First-principles data

HSE06 + SOC run on GaP/AlGaP (75% Al) heterostructure, strained to Al₀.₉₃₇₅Ga₀.₀₆₂₅P (001) finished: conduction band offset ΔEc (positive if lower in GaP) = -0.393 eV, valence band offset ΔEv (positive if lower in Al₀.₇₅Ga₀.₂₅P) = 0.472 eV, computed bandgap of GaP = 2.152 eV, computed bandgap of Al₀.₇₅Ga₀.₂₅P = 2.231 eV
a dielectric-dependent hybrid + SOC run on LaGa₀.₅Sc₀.₅O₃/AgTaO₃ heterostructure, strained to AgTaO₃ (001) (remark: this method failed a lab check: barrier for electrons) finished: conduction band offset ΔEc (positive if lower in LaGa₀.₅Sc₀.₅O₃) = -2.759 eV
HSE06 + SOC run on Ge/AlAsP (31.25% P) heterostructure, strained to ZnSe (110) (remark: this method failed a lab check: barrier for electrons) finished: conduction band offset ΔEc (positive if lower in Ge) = -0.092 eV
HSE06 + SOC run on Zn₀.₂₅Cd₀.₃₁₂₅Mg₀.₄₃₇₅S/ZnSSe (37.5% Se) heterostructure, strained to Zn₀.₆₈₇₅Cd₀.₃₁₂₅S (001) finished: conduction band offset ΔEc (positive if lower in Zn₀.₂₅Cd₀.₃₁₂₅Mg₀.₄₃₇₅S) = 0.251 eV, valence band offset ΔEv (positive if lower in ZnS₀.₆₂₅Se₀.₃₇₅) = -0.691 eV, computed bandgap of Zn₀.₂₅Cd₀.₃₁₂₅Mg₀.₄₃₇₅S = 3.25 eV, computed bandgap of ZnS₀.₆₂₅Se₀.₃₇₅ = 2.81 eV
HSE06 + SOC run on AlAsP (25% P)/In₀.₀₆₂₅Al₀.₃₁₂₅Ga₀.₆₂₅As heterostructure, strained to GaAs (001) finished: conduction band offset ΔEc (positive if lower in AlAs₀.₇₅P₀.₂₅) = 0.219 eV, valence band offset ΔEv (positive if lower in In₀.₀₆₂₅Al₀.₃₁₂₅Ga₀.₆₂₅As) = -0.515 eV, computed bandgap of AlAs₀.₇₅P₀.₂₅ = 1.941 eV, computed bandgap of In₀.₀₆₂₅Al₀.₃₁₂₅Ga₀.₆₂₅As = 1.645 eV
HSE06 + SOC run on In₀.₆₈₇₅Al₀.₁₂₅Ga₀.₁₈₇₅P/InGaAs (62.5% In) heterostructure, strained to InP (001) finished: conduction band offset ΔEc (positive if lower in In₀.₆₈₇₅Al₀.₁₂₅Ga₀.₁₈₇₅P) = -0.593 eV, valence band offset ΔEv (positive if lower in In₀.₆₂₅Ga₀.₃₇₅As) = -0.421 eV, computed bandgap of In₀.₆₈₇₅Al₀.₁₂₅Ga₀.₁₈₇₅P = 1.550 eV, computed bandgap of In₀.₆₂₅Ga₀.₃₇₅As = 0.536 eV
HSE06 + SOC run on AlAs/AlAs0.4375P0.5625 on GaAs(001) finished: conduction band offset ΔEc (positive if lower in AlAs) = -0.263 eV, valence band offset ΔEv (positive if lower in AlAs₀.₄₃₇₅P₀.₅₆₂₅) = 0.193 eV, computed bandgap of AlAs = 1.971 eV, computed bandgap of AlAs₀.₄₃₇₅P₀.₅₆₂₅ = 1.902 eV
a dielectric-dependent hybrid + SOC run on β-Al₁.₂₅In₀.₅Ga₀.₂₅O₃/β-Al₁.₅In₀.₂₅Ga₀.₂₅O₃ heterostructure, strained to β-Al₁.₅In₀.₂₅Ga₀.₂₅O₃ (010) finished: conduction band offset ΔEc (positive if lower in β-Al₁.₂₅In₀.₅Ga₀.₂₅O₃) = 0.670 eV, computed bandgap of β-Al₁.₂₅In₀.₅Ga₀.₂₅O₃ = 5.675 eV, computed bandgap of β-Al₁.₅In₀.₂₅Ga₀.₂₅O₃ = 6.358 eV
a dielectric-dependent hybrid + SOC run on Ba₀.₅Sr₀.₅HfO₃/BaZrO₃ heterostructure, strained to BaZrO₃ (001) (remark: this method failed a lab check: barrier for electrons) finished: conduction band offset ΔEc (positive if lower in Ba₀.₅Sr₀.₅HfO₃) = -0.649 eV
a dielectric-dependent hybrid + SOC run on PbHfO₃/SrHfO₃ heterostructure, strained to PrScO₃ (001) (remark: this method failed a lab check: barrier for electrons) finished: conduction band offset ΔEc (positive if lower in PbHfO₃) = 1.676 eV
HSE06 + SOC run on InAlAs (18.75% In)/In₀.₂₅Ga₀.₇₅As₀.₅P₀.₅ heterostructure, strained to GaAs (001) finished: conduction band offset ΔEc (positive if lower in In₀.₁₈₇₅Al₀.₈₁₂₅As) = -0.116 eV, valence band offset ΔEv (positive if lower in In₀.₂₅Ga₀.₇₅As₀.₅P₀.₅) = -0.175 eV, computed bandgap of In₀.₁₈₇₅Al₀.₈₁₂₅As = 1.848 eV, computed bandgap of In₀.₂₅Ga₀.₇₅As₀.₅P₀.₅ = 1.556 eV
a dielectric-dependent hybrid + SOC run on Ba0.5Sr0.5ZrO3/PbHfO3 on PbHfO3(001) (remark: this method failed a lab check: barrier for electrons) finished: conduction band offset ΔEc (positive if lower in Ba₀.₅Sr₀.₅ZrO₃) = -0.885 eV
HSE06 + SOC run on CdS₀.₁₈₇₅Se₀.₅Te₀.₃₁₂₅/HgZnTe (25% Hg) heterostructure, strained to GaSb (001) finished: conduction band offset ΔEc (positive if lower in CdS₀.₁₈₇₅Se₀.₅Te₀.₃₁₂₅) = 0.700 eV, valence band offset ΔEv (positive if lower in Hg₀.₂₅Zn₀.₇₅Te) = -0.621 eV, computed bandgap of CdS₀.₁₈₇₅Se₀.₅Te₀.₃₁₂₅ = 1.200 eV, computed bandgap of Hg₀.₂₅Zn₀.₇₅Te = 1.279 eV
a dielectric-dependent hybrid + SOC run on β-Al₀.₅In₀.₂₅Ga₁.₂₅O₃/β-AlGaO₃ heterostructure, strained to β-Ga₂O₃ (2̄01) finished: conduction band offset ΔEc (positive if lower in β-Al₀.₅In₀.₂₅Ga₁.₂₅O₃) = 0.522 eV, computed bandgap of β-Al₀.₅In₀.₂₅Ga₁.₂₅O₃ = 5.18 eV, computed bandgap of β-AlGaO₃ = 6.05 eV
HSE06 + SOC run on Al0.3125Ga0.6875As0.75P0.25/GaAs on GaAs(001) finished: conduction band offset ΔEc (positive if lower in Al₀.₃₁₂₅Ga₀.₆₈₇₅As₀.₇₅P₀.₂₅) = -0.323 eV, valence band offset ΔEv (positive if lower in GaAs) = -0.253 eV, computed bandgap of Al₀.₃₁₂₅Ga₀.₆₈₇₅As₀.₇₅P₀.₂₅ = 1.880 eV, computed bandgap of GaAs = 1.304 eV
HSE06 + SOC run on In₀.₁₈₇₅Al₀.₁₂₅Ga₀.₆₈₇₅As/GaAs heterostructure, strained to GaAs (001) finished: conduction band offset ΔEc (positive if lower in In₀.₁₈₇₅Al₀.₁₂₅Ga₀.₆₈₇₅As) = 0.0557 eV, valence band offset ΔEv (positive if lower in GaAs) = 0.0192 eV, computed bandgap of In₀.₁₈₇₅Al₀.₁₂₅Ga₀.₆₈₇₅As = 1.23 eV, computed bandgap of GaAs = 1.30 eV